Formula & Space group & Method & Result \\
\hline
MgZn$_{2}$P$_{2}$ & F$\bar{4}$3m & HSEsol & volume of the unit cell 1529 Å³; number of atoms in the cell 80 \\
La$_{3}$YRu$_{8}$P$_{8}$ & P4/mmm & DFT-r2SCAN & volume of the unit cell 344.8 Å³; number of formula units Z 1 \\
Pt$_{3}$Te$_{2}$ & R32 & r²SCAN+rVV10 & volume of the unit cell (hexagonal axes, 15 atoms) 313.9 Å³ \\
SrCo$_{3}$O$_{4}$ & Cmmm & DFT-PBEsol & volume of the unit cell 202.2 Å³; number of formula units Z 2; volume per atom 12.64 Å³ \\
Ti$_{6}$Ni$_{7}$Al$_{16}$ & Fm$\bar{3}$m & DFT-PBE & volume of the unit cell 1646 Å³; number of atoms in the cell 116 \\
MgTiPtZn & F$\bar{4}$3m & DFT-HSE06 & volume of the unit cell 248.7 Å³; number of atoms in the cell 16 \\
Na$_{3}$LaS$_{3}$ & I4$_{1}$32 & DFT-r2SCAN & volume of the unit cell 1582 Å³; number of formula units Z 8 \\
Ga$_{3}$AsS$_{3}$ & Pmn2$_{1}$ & DFT-r2SCAN & volume of the unit cell 316.0 Å³; number of formula units Z 2; volume per atom 22.57 Å³ \\